DFT results

At the DFT (r2SCAN) level, Ni2ZrS4 in Cm shows a magnetic moment per formula unit of 0.00 μB.
At the DFT (r2SCAN) level, As2 Sc1 Zr1 in R-3m, rhombohedral shows a total spin moment per formula unit of 0.00 μB.
At the DFT (r2SCAN) level, Ni2ZrO4 in C2/c shows a total magnetic moment of 0.00 μB/formula unit.
According to r2SCAN+U, Co1 Mn2 O6 Tc1 in P2_1/c, monoclinic has a total spin moment per formula unit of 8.0 μB.
According to optB88-vdW, Mn1 Zn1 in Pm-3m, cubic (remark: other calculations of this phase find no net moment) has a total spin moment of 2.81 μB per formula unit.
At the r2SCAN+rVV10 level, As1 La2 Sn1 in Cmcm, orthorhombic shows a magnetic moment per formula unit of 0.00 μB.
According to DFT (r2SCAN), La1 O6 Ta1 Ti1 in Pna2_1, orthorhombic has a net magnetic moment of 0.00 μB/formula unit.
According to DFT (r2SCAN), B16 Pt15 Si1 in Cm, monoclinic has a total spin moment per formula unit of 0.00 μB.
At the r2SCAN+rVV10 level, Al2 Mg1 N4 Si1 in I-42m, tetragonal shows a net moment per formula unit of 0.00 μB.
At the r2SCAN+rVV10 level, Cl1 Hg2 I1 in P3m1, trigonal shows a magnetic moment of 0.00 μB/formula unit.
According to r2SCAN+D4, Al1 I5 Sb1 in C2/m, monoclinic has a magnetic moment of 0.00 μB/formula unit.
According to SCAN, CoCu in P4/nmm (remark: another spin order may be lower) has a net magnetic moment of 1.78 μB/formula unit.
According to r2SCAN+rVV10, high-temperature hexagonal BaAl2O4 has a net moment per formula unit of 0.00 μB.
At the r2SCAN+rVV10 level, Br1 N1 Zr1 in R-3m, rhombohedral shows a net magnetic moment of 0.00 μB per formula unit.
According to PBEsol+U, Co1 Gd1 Pb2 Si1 in Fmm2, orthorhombic (remark: another spin order may be lower) has a net magnetic moment of 7.05 μB per formula unit.
According to r2SCAN+U, Cu1 F9 Mn2 in P-3m1, trigonal has a net moment per formula unit of 6.0 μB.
According to DFT-PBE, As4 Cr1 Rb7 in Pmn2_1, orthorhombic (remark: another spin order may be lower) has a total spin moment per formula unit of 1.00 μB.
At the DFT (r2SCAN) level, Bi2 Ti4 Zn1 in I4/mcm, tetragonal shows a net magnetic moment of 4.92 μB per formula unit.
According to r2SCAN+rVV10, Ca2Si in P4/n has a total spin moment of 0.00 μB/formula unit.
According to BEEF-vdW, K1 Mo1 N3 Sr1 in Cc, monoclinic has a total magnetic moment of 0.00 μB per formula unit.
At the DFT-PBEsol level, Al1 Fe1 La2 O6 in P4/mmm, tetragonal (remark: another spin order may be lower) shows a total magnetic moment per formula unit of 2.49 μB.
According to DFT (r2SCAN), Al1 Mg3 P3 in R3m, rhombohedral has a magnetic moment of 0.00 μB/formula unit.
According to DFT (r2SCAN), Bi3 Cd2 Sn1 in Imm2, orthorhombic has a net moment m per formula unit of 0.00 μ_B.
According to r2SCAN+U+rVV10, CdI2-type NiO2 has a total spin moment per formula unit of 0.00 μB.